Formula  Space group  Theory  Remark  Total magnetic moment per formula unit [μB]
Fe2CoPd9  P4/mmm  optPBE-vdW  -  11.50
CeSc3Al4  R-3m  r2SCAN meta-GGA  -  0.00
NiRhF6  R-3, No. 148  r²SCAN+U  -  3.00
La4Fe3O10  I4/mmm  PBE+U  another spin order may be lower  4.49
Zn7Ni8SnO16  R-3m, No. 166  r²SCAN+U  -  0.00
Nb4Mn6CoSi  P-3m1, No. 164  r2SCAN meta-GGA  -  0.00
Mo4FeB3  I4/mcm, No. 140  r2SCAN meta-GGA  -  0.00
HfVRu2  Fm-3m, No. 225  r2SCAN meta-GGA  -  0.00
KFe2P4  I4/mmm, No. 139  r2SCAN meta-GGA  -  1.02
Y3NTe3  Imm2  r²SCAN+rVV10  -  0.00
Mn2AlB2 MAB phase  -  DFT-LDA  other calculations of this phase find no net moment  0.66
Y5ScN6  C2/m, No. 12  r²SCAN+rVV10  -  0.00
VReS2Se2  P-6m2  rev-vdW-DF2  another spin order may be lower  0.76
MgTaV2O6  P1, No. 1  r²SCAN+U  -  0.00
CsNiGaF6  Imma  r2SCAN meta-GGA  -  0.00
Ti3FeIr2Ga2Al  Amm2, No. 38  r2SCAN meta-GGA  -  1.85
Cu2GaAlSeS3  P1, No. 1  r2SCAN meta-GGA  -  0.00
Gd2CrO6  I-42m, No. 121  MVS  other calculations of this phase find no net moment  14.00
BaY2ZrTe6  P-31m, No. 162  r2SCAN meta-GGA  -  0.00
Ti3RuO8  P2/m, No. 10  r²SCAN+U  -  0.00
LiCaClF2  P4/nmm, No. 129  r2SCAN meta-GGA  -  0.00
Na7Te2F3  P4/mmm, No. 123  r2SCAN meta-GGA  -  0.00
Na3Cu2Ni3O10  C2/m, No. 12  r²SCAN+U  the magnetic order is undecided  0.00
KPtSc2Te6  R-3m, No. 166  rev-vdW-DF2  -  0.00